First-principles data

When the SmAcBe₂O₅(11-2) surface [Cc] is calculated with r2SCAN, the specific surface energy is 1.11 J/m2. When interstitial H in InAlTe3 [Cc] is calculated with DD-RSH-CAM, the ε(1+/1-) − Ev is 0.97 eV and the Ec − ε(1+/1-) is 0.86 eV. When Li3Ba2GaBi4 [P-4m2] is calculated with r2SCAN+rVV10, the Fermi-level density of states g(EF) in the presence of SOC is 0.22 per eV per atom. When TiV₂Pt [P4₂/mmc] is calculated with r2SCAN, the electronic density of states at the Fermi level N(EF) is 0.73 per eV per atom. We ran r2SCAN+rVV10 on a-In₁₆Ge₂₅Sb₁₁Se₄₈ (remark: a learned potential made the glass) and found that its average BEC of Ge is 1.90 e, its average BEC of In is 3.22 e, its average BEC of Sb is 1.04 e and its average BEC of Se is -2.34 e. We ran r2SCAN+rVV10 on La6Bi2TeSe3 [C2/m] and found that its ⟨V_Bader⟩(La) is 24.4 Å³, its ⟨V_Bader⟩(Bi) is 44.5 Å³, its ⟨V_Bader⟩(Te) is 42.4 Å³ and its ⟨V_Bader⟩(Se) is 34.1 Å³. We ran r2SCAN+U on FePaGe₂O₈ [I-4m2] and found that its energy separation to the next valence band of the same spin is 0.00 eV. When CuCrZrS4 [P2/m] is calculated with r2SCAN, the Zr quadrupolar coupling constant CQ (absolute value) is 10.1 MHz and the highest NQR transition frequency for Zr is 3.00 MHz. Experimentally, YCrO3 (Pnma) has a density of 5.746 g/cm³ (perovskite, from unit-cell volume). We ran r2SCAN+U+rVV10 on perovskite yttrium orthochromite and found that its mass density is 5.77 g/cm^3 and its formation energy with respect to competing phases is -73 meV/atom. When CaLa4Al2 [R-3m] is calculated with r2SCAN, the electronic density of states at the Fermi level N(EF) is 0.73 per eV per atom. We ran r2SCAN+rVV10 shifted to the HSE06 gap on RbTl₂InBr₆ [R-3] and found that its refractive index at 589 nm (E ⊥ c) is 1.99 and its RI at 589 nm (along c) is 1.97. When zinc-blende cuprous iodide is calculated with DD-RSH-CAM with spin-orbit coupling, the computed DD-RSH-CAM Eg(min. direct) − Eg(fundamental) is 0.00 eV. We ran r2SCAN on Ba3Ag9Zn2 [Immm] and found that its ρλ along the worst axis is 38.6 ×10⁻¹⁶ Ω m². When chalcopyrite lithium gallium ditelluride is calculated with r2SCAN+rVV10, the mean surface energy of the equilibrium morphology is 0.45 J/m2, the surface area fraction of the dominant form on the equilibrium crystal shape is 47 %, the flatness of the minimum-surface-energy crystal shape is 1, the crystal elongation from the Wulff construction is 1.08, the Wadell sphericity of the Wulff polyhedron is 0.93 and the formation energy of a 5 nm nanoparticle is -0.608 eV/atom. We ran r2SCAN+rVV10 on the (001) surface of Sr2Ca2As2O [I4/mmm] (ending in Sr over As) and found that its surface relaxation Δz of the outer Sr atoms (relative to the slab center, outward positive) is -0.06 Å. We ran r2SCAN on ordered Ba₀.₂₅Sr₀.₇₅In [P4/mmm] and found that its ρλ along the worst axis is 33.4 ×10⁻¹⁶ Ω m². We ran r2SCAN on Y₅ZrP₆ [C2/m] and found that its ħω_p (intraband, unscreened) is 3.38 eV, its minimum unscreened plasma energy over polarizations is 3.26 eV, its lowest plasmon frequency is 0.92 eV, its photon-energy span of the clear window above the plasmon is 0.09 eV, its opaque-surface solar absorptance α_sol is 62 % and its T_vis of a 10 nm film is 37 %. We ran r2SCAN on CaPd10P3 [Fm-3m] and found that its Drude plasma frequency is 2.11 eV, its rms Fermi velocity ⟨v_F²⟩^(1/2) is 3.57 ×10⁵ m/s and its ρλ is 46.7 ×10⁻¹⁶ Ω m². When a neutral Al-on-Zr antisite in Zr2Al2Si2C5 [R-3m] (33-atom cell, from the pure elements) is calculated with PBEsol, the ΔEf is 2.57 eV. When Nb₁₄VRu [P4/mmm] is calculated with r2SCAN, the nearest-neighbour Nb–Ru distance is 2.80 Å, the Nb–Nb nearest-neighbor distance is 2.81 Å and the nearest-neighbour Nb–V distance is 2.82 Å. We ran r2SCAN on Sr₃Pt₃Sn [Cmcm] and found that its reflectivity (450 nm) is 38 %, its reflectivity (550 nm) is 46 %, its reflectivity (633 nm) is 50 % and its reflectivity (650 nm) is 50 %. We ran HSE06 on Rb₂YBiS₄ [P2/m] and found that its computed bandgap energy is 2.74 eV. When Pt₂InSb [P-6m2] is calculated with r2SCAN, the mean Bader effective charge QB of Pt is -0.81 e, the mean Bader effective charge QB of In is 0.92 e and the mean Bader effective charge QB of Sb is 0.70 e. When Sr₂Co₄GaSi₃ [P4mm] is calculated with r2SCAN, the L* value is 70, the redness (a*) is 1, the color parameter b* is -3 and the chroma C* is 3.